Calculated properties

TcCl3 in #166 was studied in r²SCAN+rVV10 shifted to the HSE06 gap, where its RI (long-wavelength limit) equals 2.52, its electronic contribution to the dielectric constant equals 6.34, its n at 589 nm equals 3.02, its zero-frequency electronic birefringence Δn(0) equals 0.174 and its photon energy hν at the 1 per micron onset of direct absorption equals 1.71 eV.
Holes in BaMgSi in P4/nmm was studied in HSE06+SOC, where its largest ratio of power factor to scattering time at 300 K equals 3.8 ×10¹⁰ W/(m K² s), its largest ratio of power factor to scattering time at 600 K equals 9.2 ×10¹⁰ W/(m K² s) and its largest ratio of power factor to scattering time at 900 K equals 15 ×10¹⁰ W/(m K² s).